DFT results

Crystal, Space group, System, Method, Remark, Result
HgIn2S4, Fd-3m, -, DFT-r2SCAN, -, lattice thermal conductivity in its best direction at 300 K by the Boltzmann equation in r2SCAN 1.63 W/(m K)
TiBrCl, Pmn21, -, r2SCAN+U+rVV10 shifted to the HSE06 gap, -, computed onset above band gap 0.10 eV; onset of direct absorption at 10 per μm 2.85 eV; direct absorption at 589 nm 0.00 per μm; efficiency of an ideal solar cell 0.5 μm thick by direct absorption 6.7 %
selenium replacing silicon at the interface of C54 TiSi₂(010) on Si(001), -, 0.67×10¹⁴ cm⁻², DFT-r2SCAN, an idealized interface; this method failed its lab check, shift of the electron barrier (doped less clean) 0.00 eV
Ca2MnPd4As3, P-4m2, -, DFT-r2SCAN, -, plasma frequency 3.02 eV; rms Fermi velocity 3.70 ×10⁵ m/s; resistivity times mean free path 21.2 ×10⁻¹⁶ Ω m²; lowest plasma frequency 2.99 eV; highest plasma frequency 3.09 eV; resistivity times mean free path along best axis 20.8 ×10⁻¹⁶ Ω m²
monolayer PtTe2 on NbSe2, -, -, r2SCAN+rVV10, -, unrelaxed work of separation 0.360 J/m²; spacing 3.239 Å; work function of the contact 5.808 eV; change of vacuum level on adding the sheet -0.958 eV
GaSrP, "P4/nmm, No. 129", -, MACE-MPA-0 (machine-learned potential), -, lowest optical phonon at the zone centre (negative if imaginary) -40.81 cm⁻¹
V2TiSi2C5, P3m1, -, DFT-HSE06, "doubtful: the average over energy may be far from the value at the Fermi level itself, and can even change the other way", density of states within about 0.2 eV of the Fermi level 0.231 states/eV per atom
Ga₄Ru₅Mn, "P4/mmm, No. 123", -, DFT-r2SCAN, -, plasma frequency 5.05 eV; rms Fermi velocity 4.50 ×10⁵ m/s; resistivity times mean free path 11.1 ×10⁻¹⁶ Ω m²; lowest plasma frequency 2.07 eV; highest plasma frequency 6.01 eV; resistivity times mean free path along best axis 7.98 ×10⁻¹⁶ Ω m²
FeBaSbO₆, "P312, No. 149", spin-unpolarized, DFT-r2SCAN, -, lattice constant a 5.128 Å; lattice constant c 5.755 Å; density 5.207 g/cm³; mean distance to the nearest neighbour 1.964 Å
lead iodate (Pb(IO₃)₂), "Pbcn, No. 60", -, r2SCAN+rVV10, -, electron mass (along c) 0.37 m_e; electron mass (along b) 0.58 m_e; electron mass (along a) 1.2 m_e
Sc₂Y₅, "C2/c, No. 15", -, DFT-r2SCAN, -, magnetisation 0.25 T; spin polarisation at Fermi level -3 %
Cu2ZnSiS4, Pmn21, self-trapped electron, DFT-r2SCAN, no self-trapped carrier was found, trapping energy 0.00 eV
VKS₂, "C2/c, No. 15", -, r2SCAN+rVV10, -, hole mass (along b) 1.3 m_e; hole mass (along a) 17 m_e
ZrHf₃BN₃, "Pm3̄m, No. 221", -, DFT-r2SCAN, -, bulk modulus 246 GPa
AlGaMgO₄, "P4₁22, No. 91", -, DFT-r2SCAN, -, vibrational free energy (50 K) 81 meV/atom; vibrational free energy (100 K) 80 meV/atom; vibrational free energy (200 K) 76 meV/atom; vibrational free energy (298 K) 65 meV/atom; vibrational free energy (600 K) 0.0 meV/atom; vibrational free energy (1000 K) -141 meV/atom
BaHBrCl, "Pm, No. 6", -, HSE06+BSE, -, binding energy of the lowest direct exciton 0.724 eV; refractive index at 589 nm with excitons 1.942